PET-OMat-S (machine-learned potential) run on Ti₄RuCoCu₂(110) surface in P4mm, 8.6 Å slab finished: surface formation energy = 1.78 J m⁻²
r2SCAN run on LiCd₁₂Zn₃HTe₁₅(21-31) surface in R3m finished: surface formation energy = 0.33 J m⁻²
r2SCAN+rVV10 run on NaZnIn₃Bi₄(221) surface in P-43m finished: surface formation energy = 0.52 J m⁻²
r2SCAN run on Zr₂₁S₈(210) surface in I4/m finished: surface formation energy = 1.63 J m⁻²
HSE06 run on CdZrF6 in Fm-3m, (001) surface, 8.4 Å film finished: surface formation energy = 0.25 J m⁻²
r2SCAN run on CdSnO₂(110) surface in P2₁/m, 8.3 Å slab finished: surface formation energy = 0.41 J m⁻²
r2SCAN run on CrB4 in Pnnm, (101) surface, no spin finished: surface formation energy = 2.45 J m⁻²
r2SCAN run on Mg₄ThTi₅O₁₆(10-1) surface in Cm finished: surface formation energy = 0.83 J m⁻²